First-principles data

[rVV10] W2Mo3S4Se6 (space group Cm): volume = 20.3 Å³/atom
[DFT-r2SCAN] Li2ZnGeSe4 (space group Pc): bulk over shear modulus = 2.10, longitudinal sound speed = 3.84 km/s, transverse sound speed = 2.07 km/s, mean sound speed = 2.31 km/s, Debye temperature = 241 K, minimum lattice thermal conductivity = 0.54 W/(m K)
[r2SCAN+U] Sr3Fe2(SeO3)6 (space group R-3c), at 300 K: lattice thermal conductivity within one 100 nm grain (a) = 1.7 W/(m K), lattice thermal conductivity within one 100 nm grain (b) = 1.7 W/(m K), lattice thermal conductivity within one 100 nm grain (c) = 1.4 W/(m K)
[r2SCAN+rVV10 shifted to the HSE06 gap] SnNSe (space group P21/c): computed onset above band gap = 0.03 eV, onset of direct absorption at 10 per μm = 1.95 eV, efficiency of an ideal solar cell 0.5 μm thick by direct absorption = 31.2 %
[DFT-PBEsol] Sc2AsTe (space group P63/mmc), (10-12) surface plane: surface energy = 1.06 J/m2
[linear response in r2SCAN] Nb2CS MAX phase: electron-phonon coupling λ in r2SCAN, with any correction for spin-orbit coupling = 0.93
[DFT-r2SCAN] CaPtAl2 (space group R3m): states at the Fermi level = 0.39 per eV per atom
[DFT-r2SCAN] YMg6Zr (space group P-6m2): electrons outside the atoms per formula unit = 0.06
[r2SCAN+rVV10] Zn2In2S5 (space group P63mc), at 300 K: lattice thermal conductivity (a) = 4.2 W/(m K), lattice thermal conductivity (b) = 4.2 W/(m K), lattice thermal conductivity (c) = 1.7 W/(m K)
[r2SCAN+rVV10 shifted to the HSE06 gap] CdSn2S3 (space group Imm2): refractive index at long wavelengths = 3.14, electronic permittivity = 9.83, refractive index at 589 nm = 3.73, birefringence at long wavelengths = 0.058, birefringence at 589 nm = 0.332, onset of direct absorption at 1 per μm = 1.41 eV
[DFT-r2SCAN] elemental silicon (space group Cm): energy above hull = 87 meV/atom, cohesive energy = 4.58 eV/atom, density = 2.18 g/cm³ [experiment: Si (Fd-3m): cohesive energy = 4.63 eV per atom (0 K), density = 2.3296 g/cm³ (near STP)]
[HSE06+D3] ZrAt2 (space group P63/mmc): formation energy = -0.75 eV/atom